[DFT-r2SCAN] RbRhUS3 (Cmcm, #63): mean Bader atomic volume of rubidium = 26.8 Å^3, mean Bader atomic volume of rhodium = 18.4 Å^3, mean Bader atomic volume of uranium = 18.3 Å^3, mean Bader atomic volume of sulfur = 27.0 Å^3
[DFT-HSE06] ZrSn2S5Se (Cm) (remark: doubtful): directionally averaged hole effective mass (harmonic mean) = 0.402 mₑ